First-principles data

## P63mc PbI2(0001) [4H polytype] on P63/mmc MoSe2(0001)
r²SCAN+rVV10 with HSE06 band edges results
VBO (PbI2 − MoSe2): -1.10 eV
CBO (PbI2 − MoSe2): -0.298 eV

## CaF2(110) (Fm-3m)/LaOBr(001) (P4/nmm) heterostructure
r²SCAN+rVV10 with HSE06 band edges results
VBO (CaF2 − LaOBr): -1.31 eV
CBO (CaF2 − LaOBr): 3.16 eV

## AuI(001) (P42/ncm)/BaS(100) (Fm-3m) heterostructure
r²SCAN+rVV10 with HSE06 band edges results
VBO (AuI − BaS): 0.14 eV
CBO (AuI − BaS): -0.83 eV

## LaSF(001) (P4/nmm)/InGaAs2(100) (P-4m2) [zincblende (110)] heterostructure
r²SCAN+rVV10 with HSE06 band edges results
VBO (LaSF − InGaAs2): -2.26 eV
CBO (LaSF − InGaAs2): -0.466 eV

## Pn-3m Ag2O(100) on I-42d SiO2(001)
r²SCAN+rVV10 with HSE06 band edges results
VBO (Ag2O − SiO2): 3.27 eV
CBO (Ag2O − SiO2): -3.53 eV

## MgAl2Se4(0001) (R-3m)/Ag2BaSnS4(010) (I222) heterostructure
r²SCAN+rVV10 with HSE06 band edges results
VBO (MgAl2Se4 − Ag2BaSnS4): -0.25 eV
CBO (MgAl2Se4 − Ag2BaSnS4): 0.39 eV

## Sr4P2O(001) (I4/mmm)/Bi4Ge3O12(100) (I-43d) heterostructure
r²SCAN+rVV10 with HSE06 band edges results
VBO (Sr4P2O − Bi4Ge3O12): 2.62 eV

## TaVO5(100) (Pnma)/TiO2(101) (P42/mnm) heterostructure
r²SCAN+rVV10 with HSE06 band edges results
VBO (TaVO5 − TiO2): -1.31 eV
CBO (TaVO5 − TiO2): -1.19 eV

## AlO2H(100) (Pnma)/La2SiO5(010) (P21/c) heterostructure
r²SCAN+rVV10 with HSE06 band edges results
VBO (AlO2H − La2SiO5): -0.06 eV
CBO (AlO2H − La2SiO5): 1.55 eV

## AlP(110) (F-43m)/SrIn2O4(001) (Pnma) heterostructure
r²SCAN+rVV10 with HSE06 band edges results
VBO (AlP − SrIn2O4): 1.79 eV
CBO (AlP − SrIn2O4): 0.57 eV

## R-3m RbLaO2(10-14) on F-43m SiC(110)
r²SCAN+rVV10 with HSE06 band edges results
VBO (RbLaO2 − SiC): 0.24 eV
CBO (RbLaO2 − SiC): 2.76 eV

## SrZrO3(101) (Pnma)/Si(100) (Fd-3m) heterostructure
r²SCAN+rVV10 with HSE06 band edges results
VBO (SrZrO3 − Si): -3.43 eV
CBO (SrZrO3 − Si): 0.760 eV

## P63/mmc BN(0001) on P63/mmc InGaO3(0001)
r²SCAN+rVV10 with HSE06 band edges results
VBO (BN − InGaO3): 2.74 eV
CBO (BN − InGaO3): 4.96 eV

## I-43d Bi4Ge3O12(110) on F-43m CuI(110)
r²SCAN+rVV10 with HSE06 band edges results
VBO (Bi4Ge3O12 − CuI): -2.42 eV
CBO (Bi4Ge3O12 − CuI): -0.392 eV

## Fm-3m Li2O(111) on P-3m1 Nd2O3(0001)
r²SCAN+rVV10 with HSE06 band edges results
remark: 4f levels left out
VBO (Li2O − Nd2O3): 0.781 eV
CBO (Li2O − Nd2O3): 2.18 eV

## Rb2S(110) (Fm-3m)/CuGaSe2(110) (I-42d) heterostructure
r²SCAN+rVV10 with HSE06 band edges results
VBO (Rb2S − CuGaSe2): -0.690 eV
CBO (Rb2S − CuGaSe2): 0.906 eV

## Cu2ZnSiTe4(103) (I-42m)/SnSe(100) (Pnma) heterostructure
r²SCAN+rVV10 with HSE06 band edges results
VBO (Cu2ZnSiTe4 − SnSe): 0.212 eV
CBO (Cu2ZnSiTe4 − SnSe): 0.108 eV

## PbZrO3(100) (Pbam)/BN(110) (F-43m) heterostructure
r²SCAN+rVV10 with HSE06 band edges results
VBO (PbZrO3 − BN): 1.79 eV
CBO (PbZrO3 − BN): -0.47 eV

## BiNbO4(010) (Pnna)/Si3N4(10-10) (P31c) heterostructure
r²SCAN+rVV10 with HSE06 band edges results
VBO (BiNbO4 − Si3N4): -1.03 eV
CBO (BiNbO4 − Si3N4): -3.04 eV

## CdSnAs2(100) (I-42d)/InAs(100) (F-43m) heterostructure, lattice match 3
r²SCAN+rVV10 with HSE06 band edges results
remark: not checked against measurements
VBO (CdSnAs2 − InAs): 0.12 eV
CBO (CdSnAs2 − InAs): 0.02 eV

## Ba2PdF6(100) (Cmce)/InP(110) (F-43m) heterostructure, lattice match 2
r²SCAN+rVV10 with HSE06 band edges results
VBO (Ba2PdF6 − InP): -2.96 eV
CBO (Ba2PdF6 − InP): -0.314 eV

## NaCl(100) (Fm-3m)/CuCrO2(1-102) (R-3m) heterostructure
r²SCAN+rVV10 with HSE06 band edges results
VBO (NaCl − CuCrO2): -2.65 eV
CBO (NaCl − CuCrO2): 0.777 eV

## Fm-3m SrS(100) on R3c Ag3AsS3(11-20)
r²SCAN+rVV10 with HSE06 band edges results
VBO (SrS − Ag3AsS3): -1.33 eV
CBO (SrS − Ag3AsS3): 0.31 eV

## BeTe(110) (F-43m)/BaO(100) (Fm-3m) heterostructure
r²SCAN+rVV10 with HSE06 band edges results
VBO (BeTe − BaO): -1.03 eV
CBO (BeTe − BaO): -1.87 eV

## BeO(11-20) (P63mc)/YOF(0001) (R-3m) heterostructure
r²SCAN+rVV10 with HSE06 band edges results
VBO (BeO − YOF): -0.285 eV
CBO (BeO − YOF): 2.65 eV

## ZnO(10-10) (P63mc)/TbVO4(110) (I41/amd) heterostructure
r²SCAN+rVV10 with HSE06 band edges results
remark: 4f levels left out
VBO (ZnO − TbVO4): 0.879 eV
CBO (ZnO − TbVO4): -1.05 eV

## PbS(100) (Fm-3m)/SiS2(010) (Ibam) heterostructure
r²SCAN+rVV10 with HSE06 band edges results
VBO (PbS − SiS2): 2.61 eV

## LaOCl(001) (P4/nmm)/InP(100) (F-43m) heterostructure
r²SCAN+rVV10 with HSE06 band edges results
VBO (LaOCl − InP): -2.76 eV
CBO (LaOCl − InP): 1.46 eV

## Ba2MgWO6(100) (Fm-3m)/Pb2OClF(010) (Cmme) heterostructure
r²SCAN+rVV10 with HSE06 band edges results
VBO (Ba2MgWO6 − Pb2OClF): 0.227 eV
CBO (Ba2MgWO6 − Pb2OClF): 1.18 eV

## C2/c LaNbO4(22-1) on R3m InSe(0001)
r²SCAN+rVV10 with HSE06 band edges results
VBO (LaNbO4 − InSe): -2.16 eV
CBO (LaNbO4 − InSe): 1.98 eV

## P-3m1 CaMg2As2(10-11) on P63/mmc Na3P(0001), fit 3
r²SCAN+rVV10 with HSE06 band edges results
VBO (CaMg2As2 − Na3P): 0.0927 eV
CBO (CaMg2As2 − Na3P): 0.778 eV

## P4/nmm PbBrF(001) on C2/m Ga2O3(100)
r²SCAN+rVV10 with HSE06 band edges results
VBO (PbBrF − Ga2O3): 0.307 eV
CBO (PbBrF − Ga2O3): -0.599 eV